Simulation summary

## Hg4S2SeTe (Cm)
MACE-MPA-0 (machine-learned potential) results
unit cell volume: 488.9 Å³
number of formula units Z: 2

## InZn5Ti6 (Immm)
r2SCAN meta-GGA results
unit cell volume: 384.7 Å³
number of atoms in the cell: 24

## NiMgLa2O6 (R-3)
r²SCAN+U results
unit cell volume (hexagonal axes, 30 atoms): 342.3 Å³
volume per atom: 11.41 Å³

## EuBrF (R-3m)
r2SCAN meta-GGA results
unit cell volume (hexagonal axes, 18 atoms): 471.4 Å³
volume per atom: 26.19 Å³

## Pt3CoSi8 (Cmmm)
r²SCAN+SOC results
unit cell volume: 360.3 Å³
number of atoms in the cell: 24

## Nd2PSb (P4/mmm)
GGA-PBEsol results
remark: not the ground state
unit cell volume: 111.3 Å³
number of formula units Z: 1

## ordered Mg0.5Hg0.25Zn0.25S (R3m)
GGA-PBEsol results
unit cell volume (hexagonal axes): 536.8 Å³
number of atoms in the cell: 24

## BeBa7Ge8O24 (P1)
HSE06 hybrid DFT results
unit cell volume: 689.2 Å³
number of formula units Z: 1

## AgPd3Ti2 (P4/mmm)
GGA-PBEsol results
unit cell volume (Z = 1): 91.26 Å³
volume per atom: 15.21 Å³

## Si2TeO3 (C2)
GGA-PBE results
unit cell volume: 240.3 Å³
number of formula units Z: 2
volume per atom: 20.03 Å³

## SnZnAgCuSe4 (I-4)
PET-OMat-S (machine-learned potential) results
unit cell volume (16 atoms): 407.8 Å³

## Ba2Ni2Cu (Cm)
r2SCAN meta-GGA results
unit cell volume: 282.7 Å³
number of formula units Z: 2

## GaNi8Hf3 (R3m)
r2SCAN meta-GGA results
unit cell volume (hexagonal axes): 469.8 Å³
number of atoms in the cell: 36

## ZnAuAs (P4/nmm)
GGA-PBEsol results
unit cell volume (Z = 2): 114.1 Å³
volume per atom: 19.01 Å³

## GeTe (P63mc)
CHGNet 0.3.0 (machine-learned potential) results
unit cell volume (4 atoms): 133.8 Å³

## full-Heusler AlMnNi2
GGA-PBE results
unit cell volume: 194.2 Å³
number of formula units Z: 4
volume per atom: 12.14 Å³

## VMn2Al4 (Cmmm)
GGA-PBE results
unit cell volume: 201.6 Å³
number of atoms in the cell: 14

## InCuSTe (Cc)
r2SCAN meta-GGA results
unit cell volume (16 atoms): 406.2 Å³
volume per atom: 25.38 Å³

## tetragonal YSi2
r2SCAN meta-GGA results
unit cell volume (12 atoms): 230.2 Å³
volume per atom: 19.18 Å³

## Ta6Mo (I4/mmm)
EAM (force field) results
unit cell volume: 246.7 Å³
number of atoms in the cell: 14

## MoWPt8 (P4/m)
HSE03 results
unit cell volume: 150.6 Å³
number of atoms in the cell: 10

## AlGaO3 (R3m)
r2SCAN meta-GGA results
unit cell volume (hexagonal axes, Z = 3): 142.8 Å³

## Al2PtTa4Nb (Pm)
mBEEF results
unit cell volume (Z = 1): 130.5 Å³

## PtTaS4 (P2/m)
optB88-vdW results
unit cell volume: 121.6 Å³
number of formula units Z: 1

## Pb3Sn2CdTe6 (C2/m)
SG4 results
unit cell volume: 748.3 Å³
number of formula units Z: 2
volume per atom: 31.18 Å³

## TlRh2Ce2 (P4/mbm)
r2SCAN meta-GGA results
unit cell volume: 217.6 Å³
number of atoms in the cell: 10

## CuHf (P4/nmm)
r²SCAN+rVV10 results
unit cell volume: 65.94 Å³
number of formula units Z: 2

## GaZnZr2Sc4C2 (I4/mmm)
r²SCAN-L results
unit cell volume (Z = 2): 357.8 Å³
volume per atom: 17.89 Å³

## Ba2GdBiO6 (C2/m)
r2SCAN meta-GGA results
unit cell volume: 323.4 Å³
number of formula units Z: 2

## Ta5TiC2N (Cm)
r2SCAN meta-GGA results
unit cell volume: 242.8 Å³
number of atoms in the cell: 18
volume per atom: 13.49 Å³

## Nb2CS MAX phase (P63/mmc)
r2SCAN meta-GGA results
unit cell volume: 106.7 Å³
number of formula units Z: 2
volume per atom: 13.34 Å³

## RbTeBr5 (C2)
r²SCAN+rVV10 results
unit cell volume (14 atoms): 473.3 Å³